Simulation summary

| formula | symmetry | method | orbital moments (spins along c, V) [μB] | orbital moments (spins along a, V) [μB] |
|---|---|---|---|---|
| Hf3V2Ge3 | P6_3/mcm | r²SCAN with spin–orbit coupling | -0.029 | -0.038 |